Calculated properties

| Formula | Symmetry | Theory | Result |
|---|---|---|---|
| ZrRhZn | Cmcm | r²SCAN | plasma frequency 4.79 eV; rms Fermi velocity 5.54 ×10⁵ m/s; resistivity times mean free path 13.2 ×10⁻¹⁶ Ω m²; lowest plasma frequency 3.68 eV; highest plasma frequency 5.70 eV; resistivity times mean free path along best axis 10.5 ×10⁻¹⁶ Ω m² |
| HfTaRu2 | P4/mmm | r²SCAN | plasma frequency 4.89 eV; rms Fermi velocity 4.73 ×10⁵ m/s; resistivity times mean free path 10.8 ×10⁻¹⁶ Ω m²; lowest plasma frequency 4.82 eV; highest plasma frequency 5.04 eV; resistivity times mean free path along best axis 10.0 ×10⁻¹⁶ Ω m² |
| Co23B6 | Fm-3m | r²SCAN | plasma frequency 2.74 eV; rms Fermi velocity 1.99 ×10⁵ m/s; resistivity times mean free path 17.4 ×10⁻¹⁶ Ω m²; spin polarisation of current 61 % |
| La3Pd3Te4 | I-43d | r2SCAN+rVV10 | plasma frequency 1.67 eV; rms Fermi velocity 1.83 ×10⁵ m/s; resistivity times mean free path 34.4 ×10⁻¹⁶ Ω m² |
| Pd3AuB | Amm2 | r²SCAN | plasma frequency 6.07 eV; rms Fermi velocity 7.87 ×10⁵ m/s; resistivity times mean free path 10.8 ×10⁻¹⁶ Ω m²; lowest plasma frequency 5.85 eV; highest plasma frequency 6.23 eV; resistivity times mean free path along best axis 10.7 ×10⁻¹⁶ Ω m² |
| GdCu2Sn2 | P4/nmm | r²SCAN | plasma frequency 4.11 eV; rms Fermi velocity 6.45 ×10⁵ m/s; resistivity times mean free path 19.8 ×10⁻¹⁶ Ω m²; lowest plasma frequency 3.34 eV; highest plasma frequency 4.45 eV; resistivity times mean free path along best axis 17.1 ×10⁻¹⁶ Ω m² |
| ZnInGa2 | P4/mmm | r²SCAN | plasma frequency 9.93 eV; rms Fermi velocity 14.9 ×10⁵ m/s; resistivity times mean free path 7.75 ×10⁻¹⁶ Ω m²; lowest plasma frequency 9.35 eV; highest plasma frequency 10.21 eV; resistivity times mean free path along best axis 7.46 ×10⁻¹⁶ Ω m² |
| CaAu3 | P63/mmc | r²SCAN | plasma frequency 6.07 eV; rms Fermi velocity 9.27 ×10⁵ m/s; resistivity times mean free path 13.2 ×10⁻¹⁶ Ω m²; lowest plasma frequency 6.04 eV; highest plasma frequency 6.12 eV; resistivity times mean free path along best axis 13.0 ×10⁻¹⁶ Ω m² |
| InTe2Se | P21/m | r2SCAN+rVV10 | plasma frequency 6.26 eV; rms Fermi velocity 15.6 ×10⁵ m/s; resistivity times mean free path 19.6 ×10⁻¹⁶ Ω m²; lowest plasma frequency 0.41 eV; highest plasma frequency 7.81 eV; resistivity times mean free path along best axis 12.7 ×10⁻¹⁶ Ω m² |
| Zn6Ga5Al | C2/m | r²SCAN | plasma frequency 9.54 eV; rms Fermi velocity 14.8 ×10⁵ m/s; resistivity times mean free path 8.35 ×10⁻¹⁶ Ω m²; lowest plasma frequency 7.33 eV; highest plasma frequency 10.48 eV; resistivity times mean free path along best axis 6.98 ×10⁻¹⁶ Ω m² |
| ordered Hf0.6Zr0.4 | Cmcm | r²SCAN | plasma frequency 3.69 eV; rms Fermi velocity 4.27 ×10⁵ m/s; resistivity times mean free path 16.3 ×10⁻¹⁶ Ω m²; lowest plasma frequency 3.23 eV; highest plasma frequency 4.04 eV; resistivity times mean free path along best axis 12.5 ×10⁻¹⁶ Ω m² |
| La2MgPd4Sb3 | P-4m2 | r²SCAN | plasma frequency 3.57 eV; rms Fermi velocity 4.76 ×10⁵ m/s; resistivity times mean free path 20.0 ×10⁻¹⁶ Ω m²; lowest plasma frequency 2.85 eV; highest plasma frequency 3.88 eV; resistivity times mean free path along best axis 16.8 ×10⁻¹⁶ Ω m² |
| Y2RhGe2 | C2/m | r²SCAN | plasma frequency 2.78 eV; rms Fermi velocity 3.91 ×10⁵ m/s; resistivity times mean free path 27.0 ×10⁻¹⁶ Ω m²; lowest plasma frequency 2.22 eV; highest plasma frequency 3.43 eV; resistivity times mean free path along best axis 20.7 ×10⁻¹⁶ Ω m² |
| BaSrGaSi | Amm2 | r²SCAN | plasma frequency 2.01 eV; rms Fermi velocity 3.36 ×10⁵ m/s; resistivity times mean free path 41.9 ×10⁻¹⁶ Ω m²; lowest plasma frequency 0.77 eV; highest plasma frequency 2.75 eV; resistivity times mean free path along best axis 22.0 ×10⁻¹⁶ Ω m² |
| Hf3TaN2 | Cmcm | r²SCAN | plasma frequency 4.14 eV; rms Fermi velocity 5.30 ×10⁵ m/s; resistivity times mean free path 15.7 ×10⁻¹⁶ Ω m²; lowest plasma frequency 3.18 eV; highest plasma frequency 5.55 eV; resistivity times mean free path along best axis 8.78 ×10⁻¹⁶ Ω m² |
| ScFe10Si2 | Immm | r²SCAN | plasma frequency 3.53 eV; rms Fermi velocity 3.32 ×10⁵ m/s; resistivity times mean free path 14.9 ×10⁻¹⁶ Ω m²; lowest plasma frequency 3.19 eV; highest plasma frequency 3.70 eV; resistivity times mean free path along best axis 13.6 ×10⁻¹⁶ Ω m² |